{"formula": "PdNi7Si8", "sg": "Cm", "xc": "MACE-MPA-0 (machine-learned potential)", "unit cell volume [Å³]": 397.5, "number of atoms in the cell": 32, "volume per atom [Å³]": 12.42}
{"formula": "SnCSi2O8", "sg": "Pmmm", "xc": "DFT-LDA", "unit cell volume (Z = 1) [Å³]": 103.3, "volume per atom [Å³]": 8.611}
{"formula": "NiMn", "sg": "R-3m", "xc": "hybrid DFT (HSE06)", "unit cell volume (hexagonal axes) [Å³]": 165.7, "number of formula units Z": 6}
{"formula": "BaSnF6 (barium hexafluorostannate)", "sg": "R-3", "xc": "DFT (r2SCAN)", "unit cell volume (hexagonal axes, 24 atoms) [Å³]": 350.6}
{"formula": "RuRh4Al5", "sg": "P4/m", "xc": "DFT (r2SCAN)", "unit cell volume [Å³]": 131.8, "number of formula units Z": 1, "volume per atom [Å³]": 13.18}
{"formula": "Al6AsNSb4", "sg": "P3m1", "xc": "PET-OMAD-S (machine-learned potential)", "unit cell volume [Å³]": 295.3, "number of formula units Z": 1, "volume per atom [Å³]": 24.61}
{"formula": "MgAg2", "sg": "Fd-3m", "xc": "EAM (force field)", "unit cell volume [Å³]": 468.9, "number of formula units Z": 8}
{"formula": "Cs3Si3P5", "sg": "Pmm2", "xc": "HSEsol", "unit cell volume (Z = 3) [Å³]": 872.9, "volume per atom [Å³]": 26.45}
{"formula": "K4ZnP2", "sg": "R-3m", "xc": "r2SCAN+rVV10", "unit cell volume (hexagonal axes) [Å³]": 703.1, "number of formula units Z": 3}
{"formula": "La4N3", "sg": "I4/mmm", "xc": "SevenNet-0 (machine-learned potential)", "unit cell volume [Å³]": 297.2, "number of formula units Z": 2}
{"formula": "CoPd7", "sg": "I4/mmm", "xc": "DFT (r2SCAN)", "unit cell volume [Å³]": 233.6, "number of atoms in the cell": 16, "volume per atom [Å³]": 14.60}
{"formula": "Ge2Sb2Se2Te2S", "sg": "Cm", "xc": "SevenNet-0 (machine-learned potential)", "unit cell volume [Å³]": 541.8, "number of formula units Z": 2}